formula & space group & theory & remark & net magnetic moment [μB/atom] \\
\hline
(NH4)2CsCr(O2)4 & I-42m & r2SCAN & the magnetic order is undecided & 0.05 \\
Pd2In & Pnma & r2SCAN & - & 0.00 \\
AgBi2S3Cl & P21/m & r2SCAN & - & 0.00 \\
Li2Ga2Al & R-3m & r2SCAN & - & 0.00 \\
AgCO2 & C2/m & r2SCAN+D4 & - & 0.00 \\
Li3La3Sb4 & I-43d & r2SCAN & - & 0.00 \\
ScBC & P-6m2 & r2SCAN & - & 0.00 \\
CsCu3Se2 & P-3m1 & HSE06 & - & 0.00 \\
CeThO4 & P4/nmm & r2SCAN & - & 0.00 \\
Li4H3 & R-3m & rev-vdW-DF2 & - & 0.00 \\
Na2SnI4 & Cmcm & r2SCAN+rVV10 & - & 0.00 \\
TaWO5(OH) & Cm & r2SCAN+rVV10 & - & 0.00 \\
β-ZrI2 & - & rev-vdW-DF2 & - & 0.00 \\
Li4Ca3Si4 & Immm & r2SCAN+rVV10 & - & 0.00 \\
NbCO4 & Cmm2 & PBE & - & 0.00 \\
Na2C2O4 & I41/amd & PBEsol & - & 0.00 \\
MgNiN & P4/mmm & r2SCAN & - & 0.00 \\
HfOs2 & P63/mmc & r2SCAN & - & 0.00 \\
Y5Rh4C8Cl2 & Amm2 & PBE & - & 0.00 \\
Ir3Se8 & R-3 & r2SCAN & - & 0.00 \\
Na2MnSnTe4 & C2 & r2SCAN+rVV10 & - & 0.00 \\
BaNi(CO3)2 & R-3c & r2SCAN & - & 0.00 \\
CsFeSnTe3 & Fmmm & r2SCAN+rVV10 & - & 0.00 \\
MoSi2-type Zr2Pd & I4/mmm & r2SCAN & - & 0.00 \\